First-principles data

When VTiC (space group Pnma) is calculated with DFT-r2SCAN, the C11 is 386 GPa, the C12 is 95.0 GPa, the C13 is 77.0 GPa, the C22 is 412 GPa, the C23 is 99.0 GPa and the C33 is 352 GPa. When Eu2O2Br (space group C2/m) is calculated with DFT-r2SCAN, the C11 is 103 GPa, the C12 is 41.1 GPa, the C13 is 32.4 GPa, the C22 is 107 GPa, the C23 is 36.9 GPa and the C33 is 80.4 GPa. We ran DFT-r2SCAN on BiK3O4 (space group P-1) and found that its C45 is 5.3 GPa, its C46 is 2.6 GPa and its C56 is 1.4 GPa. We ran DFT-r2SCAN on V2CeSrO8 (space group I-4m2) and found that its C11 is 197 GPa, its C12 is 42.1 GPa, its C13 is 67.8 GPa, its C33 is 300 GPa, its C44 is 35.7 GPa and its C66 is 8.6 GPa. We ran DFT-r2SCAN on YCaSe2 (space group P4/mmm) and found that its C11 is 121 GPa, its C12 is 65.0 GPa, its C13 is 19.7 GPa, its C33 is 164 GPa, its C44 is 31.3 GPa and its C66 is 72.9 GPa. We ran DFT-r2SCAN on Ca3F7 (space group C2/m) and found that its C46 is -6.6 GPa. When Ni3La2Si2 (space group P2_1/c) is calculated with DFT-r2SCAN, the C44 is 30.0 GPa, the C55 is 25.1 GPa, the C66 is 30.5 GPa, the C15 is -8.5 GPa, the C25 is 6.6 GPa and the C35 is 2.2 GPa. We ran DFT-r2SCAN on Pt9Pd2Sb (space group P4/mmm) and found that its C11 is 280 GPa, its C12 is 207 GPa, its C13 is 216 GPa, its C33 is 271 GPa, its C44 is 61.8 GPa and its C66 is 48.3 GPa. We ran r2SCAN+rVV10 on ReNCl4 (space group I4) and found that its C16 is 1.9 GPa. We ran DFT-r2SCAN on Co2Mg3Sm4 (space group P2/m) and found that its C46 is -4.2 GPa. We ran r2SCAN+rVV10 on C10H16N2O8 (space group P-1) and found that its C11 is 37.7 GPa, its C12 is 10.9 GPa, its C13 is 20.9 GPa, its C22 is 25.0 GPa, its C23 is 12.0 GPa and its C33 is 62.2 GPa. We ran DFT-r2SCAN on Sr3Ru2O7 (space group I4/mmm) and found that its C11 is 307 GPa, its C12 is 77.3 GPa, its C13 is 85.7 GPa, its C33 is 291 GPa, its C44 is 66.5 GPa and its C66 is 64.0 GPa.